With HSE06, we obtain for the complex formed by strontium on the hafnium site and strontium on the hafnium site in m-HfO$_2$ an E$_b$ for Sr$_{\mathrm{Hf}}$′′ + Sr$_{\mathrm{Hf}}$′′ ⇌ (Sr$_{\mathrm{Hf}}$–Sr$_{\mathrm{Hf}}$)′′′′ (energy released on pairing) of -0.69 eV.